NaScIn₂I₆ (R3, no. 146); r2SCAN+rVV10; mean Bader basin volume (Na) 9.9 Å³; mean Bader basin volume (Sc) 11.4 Å³; mean Bader basin volume (In) 34.4 Å³; mean Bader basin volume (I) 50.0 Å³
TaPt₂Zn₂ (Cmmm, no. 65); r²SCAN; unscreened plasma energy of free electrons 5.60 eV; least unscreened plasma energy over polarisations 3.13 eV; lowest plasmon 13.90 eV; plasmonic quality −ε1/ε2 at 633 nm 0.01; sunlight absorbed by an opaque piece 40 %
KNa₃Tl₂I₆ (C2/m, no. 12); r2SCAN+rVV10; electrons per atom (filled shells, K 3p) 6.0; band centre from the valence band top (filled shells, K 3p) -13.15 eV; electrons per atom (filled shells, Tl 6s) 2.0; band centre from the valence band top (filled shells, Tl 6s) -4.03 eV; electrons per atom (filled shells, Tl 6p) 1.0; electrons per atom (filled shells, I 5p) 5.5
amorphous Zr₀.₇Ti₀.₃O₂; r2SCAN+rVV10 (remark: a learned potential made the glass); density 5.09 g/cm³
β-Ga2O3/β-Al0.25Ga1.75O3 on β-Al0.5Ga1.5O3(−201); a dielectric-dependent hybrid with spin–orbit coupling (remark: this method failed a lab check: barrier for holes); hole barrier from the first layer into the second 0.019 eV
ScHf₆TaGe₁₆(1 1̄ 0) (P1, no. 1); r²SCAN (remark: on the HfTaGe6 side of (1−10), next to Ta); barrier to splitting adsorbed H2 in r2SCAN 0.32 eV; transition-state energy for splitting H2 in r2SCAN -0.21 eV
Ac₃Al₂RhO₉ (P3̄m1, no. 164); r²SCAN; calculated least direct gap 2.18 eV; calculated band gap with spin-orbit coupling 2.15 eV
Ni₂Ir (Cmcm, no. 63); r²SCAN; net moment 0.7 μB/atom
ordered In₀.₅Al₀.₅N (R3m, no. 160); PET-MAD-S 1.6 (machine-learned potential); lowest optical phonon at the zone centre (negative if imaginary) 67.05 cm⁻¹
amorphous SiO₂/predominantly crystalline HfO₂ with an oxide layer of 75% lithium and 25% gallium; r²SCAN (remark: a learned potential made the glass); threshold shift -0.715 V; added thickness 1.248 Å; energy per cation from its crystalline oxide -0.476 eV
Hf₃C₂ (R3̄m, no. 166); HSE; calculated band gap 0.0 eV
MnSb₃(PO₄)₆ (P1, no. 1); r2SCAN+U; bulk over shear modulus 1.88; longitudinal sound speed 5.75 km/s; transverse sound speed 3.21 km/s; mean sound speed 3.57 km/s; Debye temperature 452 K; minimum lattice thermal conductivity 1.2 W/(m K)
hexagonal MoS₂ (0001)/MoO₃ (100) heterostructure; r2SCAN+rVV10 with HSE06 band edges; valence offset (film less substrate) 2.83 eV; conduction offset (film less substrate) 1.07 eV
Pd₂Ag₅ (C2/m, no. 12), Ag-site Cu (site 1 of 3), 1 of 20 replaced; GGA-PBEsol; substitution energy 0.2 eV
YSi3N5 (P212121); r²SCAN; bulk modulus 170 GPa
Sr₂Co(BO₃)₂ (C2/m, no. 12); r²SCAN; density 4.67 g/cm³; cohesive energy 6.11 eV/atom
amorphous TiO2, Cr on Ti's site; HSE (remark: this method missed its lab check; a learned potential made the glass; only 3 of 6 sites gave a value); standard deviation over sites of the vertical level above valence band (charge -2 to -1) 0.63 eV
Ir₂RhCo₄Ni (P4/mmm, no. 123); rMS-RPBEl; density of states within about 0.4 eV of the Fermi level 1.160 states/eV per atom; spin polarisation near the Fermi level -16.44 %; largest spin moment on one atom 2.032 μB
Ba₃BAsS₇(1 0 2) (Pnma, no. 62), 2 S termination above Ba₂S₂, from the bulk band edges; r2SCAN+rVV10; surface electron affinity 3.3 eV
CoSn₂O₅(1 0 0) (Cmcm, no. 63), CoSn₂O₅ termination above CoSn₂O₅, from the bulk band edges; r2SCAN+U; surface ionization energy 5.9 eV
Hf₃GaC₂ (P6₃/mmc, no. 194); r²SCAN; vibrational free energy (50 K) 54 meV/atom; vibrational free energy (100 K) 51 meV/atom; vibrational free energy (200 K) 37 meV/atom; vibrational free energy (298 K) 14 meV/atom; vibrational free energy (600 K) -94 meV/atom; vibrational free energy (1000 K) -294 meV/atom
BiClTe on phosphorene; r2SCAN+rVV10; binding energy 15.13 meV/Å²; spacing 3.544 Å; interface dipole -0.072 eV
La6MoO12 (R-3), O vacancy, site 18f at 0.04 0.18 0.89; r2SCAN with HSE06 band edges (remark: further charges may be stable); zero phonon line (hole capture at charge +1) 2.52 eV; relaxation energy (hole capture at charge +1) 0.82 eV; mean phonon energy (hole capture at charge +1) 72 meV; lower bound on the Huang Rhys factor (hole capture at charge +1) 11.4; classical barrier to nonradiative capture (hole capture at charge +1) 0.89 eV; emission peak if radiative (hole capture at charge +1) 1.70 eV
Y₃GaSe₂ (Immm, no. 71), -1% (001) biaxial strain; r²SCAN; volume 24 Å³/atom
defect chalcopyrite ZnAl₂Se₄; DD-RSH-CAM with spin-orbit coupling; calculated excess of the least direct gap over the band gap by DD-RSH-CAM 0.00 eV
CaRhPtAl5 (Imm2); r²SCAN; width of hyperbolic range 0.00 eV; mean interband ε2 from 800 to 2500 nm 40
Rb2NaBiBr6 (P21/c); r²SCAN; r2SCAN gap without the coupling 3.68 eV
Y₃GaS₆ (Cmc2₁, no. 36), hole self-trapping; r²SCAN; trapping energy 0.28 eV; level above valence band 1.07 eV; distortion energy 0.79 eV
Zn2Sn2AsP3 (C2), Sn vacancy; r2SCAN with HSE06 band edges (remark: further charges may be stable); transition level above valence band (+2/0) 0.10 eV; transition level below conduction band (+2/0) 1.29 eV
MnGa₂Te₃S (P1, no. 1); HSE; calculated band gap 2.1 eV
FeSi-type RuSi, Si vacancy, Δμ at the growth limit of lowest defect ΔHf; r2SCAN with HSE06 band edges (remark: further charges may be stable); formation energy with Fermi level in mid gap 1.66 eV
PdCoO₂ (011̄2)/RuAl (110) stack; r2SCAN+rVV10; work of separation 2.83 J/m²; shortest distance across 1.96 Å; contact potential 0.34 eV